{"formula": "SiBAsO6", "sg": "P1, No. 1", "xc": "r2SCAN+rVV10", "atomic volume [A^3/atom]": 11}
{"formula": "Mg3Zr2NbN6", "sg": "C2/m, No. 12", "xc": "DFT (r2SCAN)", "R at λ = 450 nm [%]": 33, "R at λ = 550 nm [%]": 22, "R at λ = 633 nm [%]": 18, "R at λ = 650 nm [%]": 17}
{"formula": "Ag6Mo10O33", "sg": "P-1", "case": "S on O's site, site 2i at 0.04 0.62 0.63", "xc": "r2SCAN with HSE06 band edges", "remark": "further charges may be stable", "ε(2+/1+) − Ev [eV]": 0.32, "Ec − ε(2+/1+) [eV]": 2.80, "ε(1+/0) − Ev [eV]": 0.80, "Ec − ε(1+/0) [eV]": 2.31}
{"formula": "Dy5Au2Sb", "sg": "I4/mcm, No. 140", "xc": "DFT (r2SCAN)", "lightness (L*)": 74, "redness (a*)": 2, "CIE b*": 8, "C* (CIELAB color)": 8}